Calculated properties

With SG4, we obtain for Y2SnN [P63/mmc] a cell volume V of 161.2 Å³ and a number of formula units Z of 2.
With DFT (LDA), we obtain for SnPtS4 [P2/m] a cell volume V of 114.7 Å³ and a number of atoms in the cell of 6.
Calculations on Ti2Si [P63/mmc] with PET-OMat-S (machine-learned potential) yield a cell volume V of 90.81 Å³ and a number of atoms in the cell of 6.
With r2SCAN+SOC, we obtain for W2Ta3Ni [P4/mmm] a cell volume V (6 atoms) of 95.98 Å³.